We ran r2SCAN on ThK4O4 (C2/m) and found that its volume of the unit cell (Z = 2) is 375.8 Å³.
We ran r2SCAN+rVV10 on MoNb5Sb4Te10 (Fmm2) and found that its volume of the unit cell (80 atoms) is 1905 Å³ and its volume per atom is 23.81 Å³.